ε-hafnium dihydride (space group I4/mmm, no. 139), +1.6% (001) biaxial strain, out-of-plane dimension fixed; DFT (LDA); product of resistivity and electron mean free path in the ab plane 19.55 10⁻¹⁶ Ω m²; ρλ along the c-axis 18.13 10⁻¹⁶ Ω m²; total energy per atom referenced to zero strain 4.843 meV atom⁻¹; direction-averaged in-plane stress σip (positive for tension) 5.864 GPa
molybdenum (space group Im-3m, no. 229), uniaxial strain ε = +1% along [111]; DFT (r2SCAN); product of resistivity and electron mean free path in the ab plane 6.276 10⁻¹⁶ Ω m²; ρλ along the c-axis 6.234 10⁻¹⁶ Ω m²; total energy per atom referenced to zero strain 1.471 meV atom⁻¹; uniaxial stress (+ tensile, − compressive) 2.799 GPa
titanium vanadium molybdenum carbide (TiVMoC2) (space group R3m, no. 160); DFT-PBEsol; product of resistivity and electron mean free path in the ab plane 13.90 10⁻¹⁶ Ω m²; ρλ along the c-axis 13.00 10⁻¹⁶ Ω m²; Voigt-Reuss-Hill Poisson ratio ν_VRH 0.260; longitudinal wave velocity of the polycrystalline aggregate 8.091 km/s; polycrystalline shear wave velocity 4.610 km/s; Debye temperature from elastic constants 688.2 K
B2 ScAg (space group Pm-3m), +3% uniaxial strain along [001], other dimensions held; DFT-PBEsol; product of resistivity and electron mean free path in the ab plane 10.72 10⁻¹⁶ Ω m²; ρλ along the c-axis 9.810 10⁻¹⁶ Ω m²; total energy per atom referenced to zero strain 5.251 meV atom⁻¹; uniaxial stress (+ tensile, − compressive) 2.980 GPa
NiAs-type CuSn, +2.4% (0001) biaxial strain, out-of-plane dimension fixed; DFT-PBEsol; product of resistivity and electron mean free path in the ab plane 8.566 10⁻¹⁶ Ω m²; ρλ along the c-axis 10.36 10⁻¹⁶ Ω m²; total energy per atom referenced to zero strain 13.81 meV atom⁻¹; direction-averaged in-plane stress σip (positive for tension) 4.773 GPa
tetragonal yttrium dicarbide, uniaxial strain ε = -1% along [001]; DFT (r2SCAN); product of resistivity and electron mean free path in the ab plane 12.50 10⁻¹⁶ Ω m²; ρλ along the c-axis 8.160 10⁻¹⁶ Ω m²; total energy per atom referenced to zero strain 2.094 meV atom⁻¹; uniaxial stress (+ tensile, − compressive) -5.022 GPa
HfTi2CN2 (space group I4/mmm, no. 139); DFT (r2SCAN); product of resistivity and electron mean free path in the ab plane 8.762 10⁻¹⁶ Ω m²; ρλ along the c-axis 8.068 10⁻¹⁶ Ω m²; Voigt-Reuss-Hill Poisson ratio ν_VRH 0.206; longitudinal wave velocity of the polycrystalline aggregate 8.039 km/s; polycrystalline shear wave velocity 4.893 km/s; Debye temperature from elastic constants 733.5 K
Au-Ga compound AuGa2 (space group Fm-3m, no. 225), uniaxial strain ε = +1.2% along [001]; DFT-PBEsol; product of resistivity and electron mean free path in the ab plane 10.47 10⁻¹⁶ Ω m²; ρλ along the c-axis 9.739 10⁻¹⁶ Ω m²; total energy per atom referenced to zero strain 0.078 meV atom⁻¹; uniaxial stress (+ tensile, − compressive) 0.230 GPa
hexagonal close-packed sodium; DFT (r2SCAN); product of resistivity and electron mean free path in the ab plane 14.28 10⁻¹⁶ Ω m²; ρλ along the c-axis 14.26 10⁻¹⁶ Ω m²
YGa2 (space group P6/mmm), at 2 GPa; DFT-PBEsol; product of resistivity and electron mean free path in the ab plane 13.01 10⁻¹⁶ Ω m²; ρλ along the c-axis 17.70 10⁻¹⁶ Ω m²
HfTiCAs (space group P3m1, no. 156); DFT (r2SCAN); product of resistivity and electron mean free path in the ab plane 10.22 10⁻¹⁶ Ω m²; ρλ along the c-axis 34.31 10⁻¹⁶ Ω m²
ZrHfCN (space group P4/mmm, no. 123); DFT-PBE; product of resistivity and electron mean free path in the ab plane 11.91 10⁻¹⁶ Ω m²; ρλ along the c-axis 10.73 10⁻¹⁶ Ω m²
beta-tin (space group I4_1/amd, no. 141), ε_biax = +4.5% in the (001) plane; DFT-PBEsol; product of resistivity and electron mean free path in the ab plane 7.478 10⁻¹⁶ Ω m²; ρλ along the c-axis 9.011 10⁻¹⁶ Ω m²; total energy per atom referenced to zero strain 33.40 meV atom⁻¹; direction-averaged in-plane stress σip (positive for tension) 3.938 GPa
Ti-Rh-Al compound TiRhAl2 (space group P3m1, no. 156); DFT (LDA); product of resistivity and electron mean free path in the ab plane 8.867 10⁻¹⁶ Ω m²; ρλ along the c-axis 12.52 10⁻¹⁶ Ω m²
hcp Hf (space group P63/mmc); DFT-PBEsol; product of resistivity and electron mean free path in the ab plane 15.02 10⁻¹⁶ Ω m²; ρλ along the c-axis 11.29 10⁻¹⁶ Ω m²
tungsten niobium carbide (WNbC2) (space group P-6m2, no. 187); DFT (r2SCAN); product of resistivity and electron mean free path in the ab plane 8.372 10⁻¹⁶ Ω m²; ρλ along the c-axis 30.21 10⁻¹⁶ Ω m²